Calculated properties

compound	symmetry	functional	a-axis plasma energy ħω_p [eV]	plasma frequency ω_p along b [eV]	ω_p,c [eV]	plasma frequency maximized over polarization directions [eV]
Au2Hg	#71	r²SCAN+rVV10	9.15	9.22	9.34	9.34